Calculated properties

We ran GGA-PBEsol on TaW (Cmme) and found that its unit cell volume is 132.2 Å³ and its number of atoms in the cell is 8. We ran HSEsol on Ga2SiTe (I-42d, tetragonal) and found that its unit cell volume is 403.7 Å³ and its number of formula units Z is 4. We ran vdW-DF3-opt2 on ScGeTe3 (R-3, rhombohedral) and found that its unit cell volume (hexagonal axes, 30 atoms) is 913.8 Å³. When AlV2O4 (I4_1md, tetragonal) is calculated with HSE, the unit cell volume (Z = 4) is 279.4 Å³ and the volume per atom is 9.980 Å³. We ran r2SCANh on PbCu12Zn6Ge5S24 (C2) and found that its unit cell volume (96 atoms) is 1854 Å³ and its volume per atom is 19.31 Å³. We ran GGA-PBE on Ca3Sc2Mn17Ge8 (Amm2) and found that its unit cell volume is 937.2 Å³ and its number of atoms in the cell is 60. When GaSF (R3m, rhombohedral) is calculated with HSE06+D3, the unit cell volume (hexagonal axes) is 174.8 Å³ and the number of formula units Z is 3. When Nb2Mn3Mo (R-3m, rhombohedral) is calculated with GGA-PBEsol, the unit cell volume (hexagonal axes) is 249.5 Å³, the number of formula units Z is 3 and the volume per atom is 13.86 Å³. We ran r²SCAN on LaAgGa (P-6m2, hexagonal) and found that its unit cell volume (Z = 2) is 143.9 Å³ and its volume per atom is 23.99 Å³. We ran r²SCAN on Cd3ZnS4 (I-42m, tetragonal) and found that its unit cell volume is 380.5 Å³ and its number of formula units Z is 2. We ran PET-OMAD-S (machine-learned potential) on GaAlNSb (Pmm2, orthorhombic) and found that its unit cell volume is 72.93 Å³ and its number of formula units Z is 1. We ran HSE12 on Cd4Cu (I4/mmm, tetragonal) and found that its unit cell volume is 195.3 Å³, its number of atoms in the cell is 10 and its volume per atom is 19.53 Å³. When Ba2SrCu3O6 (C2/m, monoclinic) is calculated with r²SCAN, the unit cell volume (Z = 2) is 346.9 Å³. When Hf3Ge (Pm-3n, cubic) is calculated with GGA-PBEsol, the unit cell volume is 155.1 Å³, the number of formula units Z is 2 and the volume per atom is 19.39 Å³. We ran r²SCAN on Ir2Ga9 (Pc, monoclinic) and found that its unit cell volume is 360.6 Å³ and its number of formula units Z is 2. When Zr2PtPd (Amm2) is calculated with vdW-DF2, the unit cell volume is 165.5 Å³ and the number of formula units Z is 2.